Calculated properties

Crystal, Symmetry, System, Method, Remark, Result
delafossite silver gallium oxide, R3̄m, uniaxial strain ∥ [0001]: -1%, PET-MAD-S 1.6 (machine-learned potential), -, average κ_L at 300 K 23.14 W/(m K); 300 K lattice thermal conductivity (LTC) transverse to the c axis 20.67 W/(m K); lattice thermal conductivity in the c direction at 300 K 28.09 W/(m K); average κ_L at 300 K (isotopically pure) 23.44 W/(m K)
HfPtSi, F4̄3m, -, PBEsol, doubtful: two programs disagree under PBEsol, average κ_L at 300 K 26.50 W/(m K); average κ_L at 300 K (isotopically pure) 27.33 W/(m K)
Ga2AlAs3, I-4m2, at 1.5 GPa, PET-OMat-S+D3(BJ) (machine-learned potential), -, average κ_L at 300 K 30.20 W/(m K); 300 K lattice thermal conductivity (LTC) transverse to the c axis 32.67 W/(m K); lattice thermal conductivity in the c direction at 300 K 25.27 W/(m K); average κ_L at 300 K (isotopically pure) 30.65 W/(m K)
ordered Mg₀.₂₅Zn₀.₇₅O, P4̄3m, -, PET-OMAD-S (machine-learned potential), -, average κ_L at 300 K 32.60 W/(m K); average κ_L at 300 K (isotopically pure) 35.15 W/(m K)